{"formula": "Cl8Cs3KMn2", "sg": "P-3m1", "xc": "r2SCAN+U+rVV10", "maximum sphere-projected spin moment [Bohr magnetons]": 4.28}
{"formula": "Cd3Gd", "sg": "P63/mmc", "xc": "r²SCAN", "maximum sphere-projected spin moment [Bohr magnetons]": 7.26}
{"formula": "CrLiO4Pb", "sg": "Imma", "xc": "r2SCAN+U", "maximum sphere-projected spin moment [Bohr magnetons]": 2.44, "energy of the lowest competing magnetic order relative to the lowest altermagnetic order [meV per magnetic atom]": -13}
{"formula": "EuGeHgSe4", "sg": "Ama2", "xc": "r2SCAN+rVV10", "maximum sphere-projected spin moment [Bohr magnetons]": 6.83, "energy of the lowest competing magnetic order relative to the lowest altermagnetic order [meV per magnetic atom]": -0.4}